Simulation summary

According to r2SCAN, Mg₆Rh₂Ag (P4₂/mnm, No. 136) has an interband ε2 (0.5 eV) of 79, an interband ε2 (0.75 eV) of 57, an interband ε2 (1 eV) of 37, an interband ε2 (1.25 eV) of 22, an interband ε2 (1.5 eV) of 14 and an interband ε2 (2 eV) of 12.
According to r2SCAN+rVV10, a-Ta₂O₅-HfO₂ (33.3 mol% HfO₂, balance Ta₂O₅) (remark: a learned potential made the glass) has a Cahill-Pohl minimum thermal conductivity at 300 K of 0.77 W/(m K), a Cahill-Pohl minimum thermal conductivity at high temperature of 0.83 W/(m K), a longitudinal speed of sound of 4.06 km/s and a transverse speed of sound of 2.22 km/s.
According to r2SCAN+rVV10, MgSc2Te4 (Fd-3m) has a shear modulus of 16 GPa and a Young's modulus of 44 GPa.
At the r2SCAN with HSE06 band edges level, a nitrogen-on-oxygen substitution in BaSm₂PtO₅ (P4/mbm, No. 127) (8k site at (0.36, 0.86, 0.26)) shows a unpaired electrons (charge +1) of 2, a unpaired electrons (charge 0) of 1 and a unpaired electrons (charge -1) of 0.00.
According to HSE06, TaSe₂ (P1̄, No. 2) has a sizes of the largest moments within atomic spheres (Ta) of 0.17 μB.
According to r2SCAN+U, MnWO₃F₂ (Cmcm, No. 63) has a Neel temperature of 8.2 K, a mean field temperature of 18 K and a Curie Weiss temperature of -20 K.
According to r2SCAN+rVV10 with HSE06 band edges, a tetragonal Ba₂OTe(001)/cubic In₂O₃(100) junction has a valence offset (film less substrate) of 1.82 eV and a conduction offset (film less substrate) of 1.63 eV.
According to HSE06 with spin–orbit coupling, n-type carriers in cubic BP has a Seebeck coefficient at 600 K (doping 1e+18 per cm³) of -617 μV/K, a Seebeck coefficient at 600 K (doping 1e+19 per cm³) of -419 μV/K, a Seebeck coefficient at 600 K (doping 1e+20 per cm³) of -227 μV/K and a Seebeck coefficient at 600 K (doping 1e+21 per cm³) of -77 μV/K.
At the EAM (force field) level, NiCu5Al4 (P3m1) shows a bulk modulus of 78 GPa.
At the r2SCAN level, Pd₁₂Ag₆Se (R3̄, No. 148) shows a field gradient Vzz (Ag) of 0.86 ×10²¹ V/m², a field gradient's asymmetry (Ag) of 0.82, a field gradient Vzz (Se) of 4.57 ×10²¹ V/m² and a field gradient's asymmetry (Se) of 0.00.
According to r2SCAN+rVV10 with HSE06 band edges, a missing hydrogen atom in C₉H₅N₃ (P2₁/c, No. 14) (reduced coordinates (0.16, 0.6, 0.57), position 4e) has a transition level above valence band (+1/0) of 1.42 eV and a transition level below conduction band (+1/0) of 1.71 eV.
At the r2SCAN level, ThB4O8 (C2/c) (at 600 K) shows a lattice thermal conductivity (a) of 5.2 W/(m K), a lattice thermal conductivity (b) of 6.3 W/(m K) and a lattice thermal conductivity (c) of 6.8 W/(m K).
At the r2SCAN+rVV10 shifted to the HSE06 gap level, BaCa5As4 (C2/m) shows a refractive index at 589 nm (along b) of 3.18, a refractive index at 589 nm (at 46° from c) of 3.22 and a refractive index at 589 nm (at 41° from a) of 3.47.
At the r2SCAN+rVV10 level, the TiAl(101)/LaAlO₃(101̄4) (rhombohedral perovskite type) interface shows a spacing of 1.41 Å.
According to r2SCAN, V₆GaSn (Pm3̄, No. 200) has a bulk modulus of 125 GPa.
According to r2SCAN+U, SrCeMnCrO₆ (Pc, No. 7) has a largest atomic moment of 3.29 μB, a magnetisation of 0.00 T and a lead of parallel spins over the best other order of -12.6 meV per magnetic atom.
According to r2SCAN+D3(BJ)-ATM, LaSb₂O₄I (P4/mmm, No. 123) has an energy of formation of -2.06 eV per atom.
According to r2SCAN+U and HSE06, La₃MoO₇ (P2₁2₁2₁, No. 19) has an electronic permittivity of 4.52, an ionic permittivity of 23.3, a refractive index of 2.12, a birefringence of 0.067, a reflectance below the gap of 0.130 and an electronic polarisability of 21.2 Å³ per formula unit.
At the r2SCAN level, Y₃PtSi₃ (C2/m, No. 12) shows a mean Bader basin volume (Y) of 16.0 Å³, a mean Bader basin volume (Pt) of 25.3 Å³ and a mean Bader basin volume (Si) of 23.3 Å³.
According to HSE06 with spin–orbit coupling, holes in Sr2(CN2)Cl2 (C2/m) has a Seebeck coefficient at 300 K (doping 1e+18 per cm³) of 733 μV/K, a Seebeck coefficient at 300 K (doping 1e+19 per cm³) of 534 μV/K, a Seebeck coefficient at 300 K (doping 1e+20 per cm³) of 340 μV/K and a Seebeck coefficient at 300 K (doping 1e+21 per cm³) of 171 μV/K.
According to r2SCAN, LaNi5B2 (Immm) has a states at the Fermi level per eV per atom of its element (La 5d) of 0.55, a states at the Fermi level per eV per atom of its element (La 4f) of 0.056, a states at the Fermi level per eV per atom of its element (Ni 3d) of 0.35 and a states at the Fermi level per eV per atom of its element (B 2p) of 0.32.
According to r2SCAN, LaIr₄Zn (P6̄m2, No. 187) has a calculated band gap with spin-orbit coupling of 0.00 eV.
According to r2SCAN+U+rVV10, RbKCoBr₄ (P2₁/m, No. 11) has an energy above hull of 0.0 meV/atom and a density of 3.59 g/cm³.
According to r2SCAN with HSE06 band edges, an aluminum-on-silicon substitution in Zn₂SiO₄ phase II (remark: further charges may be stable) has a unpaired electrons (charge 0) of 1 and a unpaired electrons (charge -1) of 0.00.